Computed values

formula  symmetry  method  result
BaMg₃₀B₄₂  P6̄2m, hexagonal  r²SCAN  cell volume V (73 atoms) 887.7 Å³
PbGeTeSe  Pmn2₁, orthorhombic  r2SCAN+rVV10  conventional cell volume (8 atoms) 225.0 Å³
CsBe2F5  P31m  HSE06  cell volume V 126.6 Å³; number of formula units Z 1
SrCaSi₂F₁₂  P4̄2m, tetragonal  r²SCAN  unit cell volume 190.2 Å³; number of formula units Z 1